Computed values

Zr3PtPdNiAl3 [P-62c] by MACE-MPA-0 (machine-learned potential) -> cell volume 311.3 Å³, number of formula units Z 2